First-principles data

| crystal | space group | functional | ρ_calc [g/cm3] |
|---|---|---|---|
| CsFeO2 | P41212 | r²SCAN+U | 4.88 |